Computed values

Formula & Space group & Case & experimental value & Theory & Result \\
\hline
C$_8$H$_4$N$_2$ & P2$_1$/c & - & - & HSE06+BSE & binding energy of the lowest direct exciton 1.394 eV; energy of the lowest bright exciton 2.955 eV; refractive index at 589 nm with excitons 1.943 \\
dolomite-type MgCdC$_2$O$_6$ & R$\bar{3}$ & - & - & HSE06+BSE & binding energy of the lowest direct exciton 2.293 eV; energy of the lowest bright exciton 5.362 eV; refractive index at 589 nm with excitons 1.798 \\
LiAgF2 & P63/mmc & - & - & G0W0+BSE & binding energy of the lowest direct exciton 1.349 eV; energy of the lowest bright exciton 4.497 eV; refractive index at 589 nm with excitons 1.743 \\
barium carbonate & R3m & -0.5% (0001) biaxial strain & unstrained BaCO3 (witherite, Pnma): refractive index = 1.6 (powder, pigment, direction-averaged) & HSE06+BSE & binding energy of the lowest direct exciton 2.091 eV; refractive index at 589 nm with excitons 1.784 \\
NaCdPS$_4$ & I$\bar{4}$ & - & - & HSE06+BSE & binding energy of the lowest direct exciton 1.180 eV; energy of the lowest bright exciton 3.633 eV; refractive index at 589 nm with excitons 2.292 \\
HfZrO4 & Cmmm & - & - & HSE06+BSE & binding energy of the lowest direct exciton 0.560 eV; refractive index at 589 nm with excitons 2.132 \\
lithium calcium bromide (Li$_2$CaBr$_4$) & C2/m & - & - & HSE06+BSE & binding energy of the lowest direct exciton 0.791 eV; energy of the lowest bright exciton 4.973 eV; refractive index at 589 nm with excitons 1.900 \\
barium aluminum titanium oxide (BaAl$_2$TiO$_6$) & R$\bar{3}$ & using the BaAl$_2$HfO$_6$ cell parameters & - & HSE06+BSE & binding energy of the lowest direct exciton 1.399 eV; energy of the lowest bright exciton 3.383 eV; onset of strong absorption (10 per μm) 3.576 eV; reflectance at 589 nm 10.94 %; refractive index at 589 nm 1.988 \\
rubidium beryllium fluoride (RbBe$_2$F$_5$) & C2 & strained +3% in shear between [010] and [100] & unstrained RbBe2F5 (phase not stated): refractive index = 1.332 (mean index) & HSE06+BSE & binding energy of the lowest direct exciton 1.953 eV; energy of the lowest bright exciton 7.660 eV; refractive index at 589 nm with excitons 1.425 \\
wolframite-type indium orthovanadate & P2/c & 3 GPa & - & HSE06+BSE & binding energy of the lowest direct exciton 0.415 eV; energy of the lowest bright exciton 2.658 eV; refractive index at 589 nm with excitons 2.642 \\
calcium bismuth hafnium oxide (CaBi$_2$HfO$_6$) & R3 & - & - & HSE06+BSE & binding energy of the lowest direct exciton 0.477 eV; energy of the lowest bright exciton 4.024 eV; refractive index at 589 nm with excitons 2.359 \\
tungsten dioxydifluoride & Pmc2$_1$ & - & - & HSE06+BSE & binding energy of the lowest direct exciton 1.927 eV; refractive index at 589 nm with excitons 1.795 \\